Within r2SCAN+rVV10 shifted to the HSE06 gap, triclinic C₁₅H₁₆N₂O₃S (P1̄) is found to have an E_onset (direct absorption, α = 1/μm) of 3.75 eV, a calculated offset of the absorption onset above the band gap of 0.02 eV, an E_onset (direct absorption, α = 10/μm) of 3.98 eV, a 589 nm absorption coefficient due to k-conserving transitions of 0.00 per μm and an ideal solar cell efficiency for a 0.5 μm thick absorber with direct absorption only of 0.4 %.
Within r2SCAN+SOC, Heusler Ru2MnGa (Fm-3m) (remark: not the ground state) is found to have a density of electronic states g(E) within roughly 0.2 eV on either side of the Fermi level of 0.432 states/eV per atom, a largest local spin magnetic moment μ_spin of 3.042 μ_B and a magnitude of the largest atomic orbital magnetic moment of 0.033 μ_B.
Within DFT-r2SCAN, InNaSi₂O₆ pyroxene is found to have a mean Na Bader volume of 8.3 Å^3, a mean In Bader volume of 11.2 Å^3, a mean Si Bader volume of 2.8 Å^3 and a mean O Bader volume of 15.2 Å^3.
Within DFT-r2SCAN, La4Pt7 (C222) is found to have an ε′(633 nm) of 6.3 and an Im(ε) at 633 nm of 13.